DFT results

- amorphous La2O3, W on La's site, mean over sites: DFT-HSE06 (remark: this method missed its lab check; a learned potential made the glass) vertical level above valence band (charge +3 to +2) 4.30 eV, vertical level below conduction band (charge +3 to +2) 0.48 eV, vertical level above valence band (charge +2 to +3) 1.72 eV, vertical level below conduction band (charge +2 to +3) 3.06 eV, vertical level above valence band (charge +2 to +1) 4.40 eV, vertical level below conduction band (charge +2 to +1) 0.40 eV